Simulation summary

Compound & Space group & Functional & ΔE$_{f}$ [eV per atom] & measured \\
\hline
BeHg$_{3}$S$_{4}$ & I$\bar{4}$2m & PBEsol & -0.38 & - \\
Ni$_{12}$Al$_{6}$Sb & R$\bar{3}$ & r2SCAN & -0.41 & - \\
Nd$_{3}$WO$_{6}$(BO$_{3}$) & P6$_{3}$ & r2SCAN & -3.27 & - \\
titanium oxide sulfate & C2/c & r²SCAN+rVV10 & -2.27 & TiO(SO4) (phase not stated): formation enthalpy = -1637 kJ/mol (298 K) \\